DFT results

AgGaSi₃H₂Br₂Cl (space group C2/m) | HSE (remark: or more) | largest principal hole effective mass (HSE06) 50 mₑ